DFT results

According to HSE06, tetragonal Cd1 Dy2 Pd2 (P4/mbm, no. 127) (remark: other calculations of this phase find no net moment) has a magnetic moment per formula unit of 10.39 μB.

At the r²SCAN+rVV10 level, hexagonal Ag3 Cl6 Ru1 (P63/m, no. 176) shows a magnetic moment per formula unit of 0.00 μB.

At the vdW-DF-cx level, orthorhombic Co3 Ir1 Ru1 (Imm2, no. 44) (remark: another spin order may be lower) shows a magnetic moment per formula unit of 1.73 μB.

At the PBEsol+SOC level, monoclinic Co3 Ni1 Rh2 (C2/m, no. 12) (remark: another spin order may be lower) shows a magnetic moment per formula unit of 6.73 μB.

At the PBE level, tetragonal Ca3 Cd8 Co4 (I4/mmm, no. 139) shows a magnetic moment per formula unit of 0.00 μB.

At the r2SCAN level, Pt2B (P63/mmc) shows a magnetic moment per formula unit of 0.00 μB.

According to r2SCAN, tetragonal Al1 Rh2 Zn1 (P4/mmm, no. 123) has a magnetic moment per formula unit of 0.00 μB.

At the PBE level, orthorhombic B2 Co1 Fe1 (Pmc21, no. 26) (remark: other calculations of this phase find no net moment) shows a magnetic moment per formula unit of 1.11 μB.

At the r2SCAN level, monoclinic Hf3 Mg2 N6 Sr1 (C2/m, no. 12) shows a magnetic moment per formula unit of 0.00 μB.

At the r²SCAN+rVV10 level, monoclinic O5 Sb1 V1 (C2/c, no. 15) shows a magnetic moment per formula unit of 0.00 μB.

According to mBEEF, CuS2C2O6F6 (P-1) (remark: other calculations of this phase find no net moment) has a magnetic moment per formula unit of 1.00 μB.

According to r2SCAN, half-Heusler MnPtSn has a magnetic moment per formula unit of 4.01 μB.

According to PBEsol, orthorhombic La7 Pt2 Re1 (Cmc21, no. 36) has a magnetic moment per formula unit of 0.00 μB.

At the r²SCAN+rVV10 level, Sc5Sn3 (P63/mcm) shows a magnetic moment per formula unit of 0.00 μB.

At the r2SCAN level, Dy2MgSi2 (P4/mbm) (remark: 4f moments left out) shows a magnetic moment per formula unit of 0.00 μB.

According to r2SCAN, Y2WO6 (P212121) has a magnetic moment per formula unit of 0.00 μB.

At the r2SCAN level, tetragonal K1 O5 Ta2 (I41/amd, no. 141) shows a magnetic moment per formula unit of 0.00 μB.

At the PBE level, CaPt(CN)2 (Cmcm) shows a magnetic moment per formula unit of 0.00 μB.

According to r2SCAN, tetragonal Mo1 Pt5 Si1 (P4/mmm, no. 123) has a magnetic moment per formula unit of 1.70 μB.

According to r2SCAN, orthorhombic B2 Lu1 Os2 (Fddd, no. 70) has a magnetic moment per formula unit of 0.00 μB.

According to revPBE, tetragonal CeC2 (I4/mmm) has a magnetic moment per formula unit of 0.00 μB.

At the r²SCAN+rVV10 level, Sc(SO4)Cl (P4/nmm) shows a magnetic moment per formula unit of 0.00 μB.

According to r2SCAN, orthorhombic Co7 Ge1 Mg4 (Amm2, no. 38) has a magnetic moment per formula unit of 11.05 μB.

According to r²SCAN+rVV10, SrCoSi (P4/nmm) has a magnetic moment per formula unit of 0.00 μB.

At the r2SCAN level, monoclinic Ba2 Sr48 Zn21 (P2/m, no. 10) shows a magnetic moment per formula unit of 0.00 μB.

According to r²SCAN+rVV10, KOsH2Br8 (P-1) has a magnetic moment per formula unit of 0.00 μB.

At the r²SCANh level, ilmenite-type ZnGeO3 (R-3, no. 148) shows a magnetic moment per formula unit of 0.00 μB.

At the r2SCAN level, monoclinic Cu3 Se2 Tl1 (C2/m, no. 12) shows a magnetic moment per formula unit of 0.00 μB.

At the r2SCAN level, tetragonal Cd4 Hg1 S5 (I-4, no. 82) shows a magnetic moment per formula unit of 0.00 μB.

According to r2SCAN, orthorhombic Ba2 F7 In1 (Pnma, no. 62) has a magnetic moment per formula unit of 0.00 μB.

At the r2SCAN level, orthorhombic Os1 Re1 (Pmma, no. 51) shows a magnetic moment per formula unit of 0.00 μB.

According to r2SCAN, BaSiO3 (P212121) has a magnetic moment per formula unit of 0.00 μB.